DFT results

cubic NiRhPdGa (F$\bar{4}$3m, No. 216) / r²SCAN / unit cell volume (Z = 4): 211.5 Å³
BaHfS3 (P63/mmc) / GGA-PBE / unit cell volume (10 atoms): 256.5 Å³
B3 magnesium sulfide / HSE / unit-cell volume (8 atoms): 181.7 Å³
monoclinic MgZn$_3$S$_2$Te$_2$ (Pm, No. 6) / r²SCAN / unit cell volume: 197.9 Å³ / number of formula units Z: 1
monoclinic TaNbAl$_6$ (C2/m, No. 12) / LDA / unit cell volume: 244.4 Å³ / number of atoms in the cell: 16
trigonal Sn$_3$SeTe$_2$ (P$\bar{3}$m1, No. 164) / AM05 / volume of the unit cell: 180.8 Å³ / number of atoms in the cell: 6
TaTiCo4Al10 (C2/m) / r²SCAN / unit cell volume: 442.8 Å³ / number of formula units Z: 2 / volume per atom: 13.84 Å³
trigonal InAl$_2$As$_3$ (P3m1, No. 156) / r2SCAN-L / unit cell volume (Z = 1): 148.1 Å³ / volume per atom: 24.69 Å³
orthorhombic VMnIrCo (Pmmm, No. 47) / LDA / unit cell volume: 46.15 Å³ / number of atoms in the cell: 4 / volume per atom: 11.54 Å³
AgLi2LaP2 (P-3m1) / HSE / unit cell volume (Z = 1): 108.6 Å³
monoclinic PdCu$_4$ (C2/m, No. 12) / r²SCAN / unit cell volume (Z = 2): 122.5 Å³ / volume per atom: 12.25 Å³
rhombohedral B$_5$NP$_2$As$_2$ (R3m, No. 160) / GFN1-xTB (tight binding) / cell volume V (hexagonal axes): 337.4 Å³ / number of atoms in the cell: 30
orthorhombic NiAu$_5$ (Cmmm, No. 65) / r²SCAN / cell volume (12 atoms): 196.8 Å³
CdHg₄SeSTe₃ (Pm, no. 6) / PET-MAD-S 1.6 (machine-learned potential) / cell volume V: 646.3 Å³ / number of atoms in the cell: 20
orthorhombic Gd$_2$HfO$_5$ (Cmcm, No. 63) / r²SCAN / unit-cell volume: 512.0 Å³ / number of formula units Z: 4
monoclinic Na$_2$MnPdF$_6$ (P2$_1$/c, No. 14) / r2SCAN+U / volume of the conventional unit cell (20 atoms): 256.4 Å³